{"compound": "Ni3Sn-type CdMg₃", "measured": "formation enthalpy -22.6 kJ/mol for CdMg3 (298 K)", "method": "optB88-vdW", "formation energy [eV/atom]": -0.08}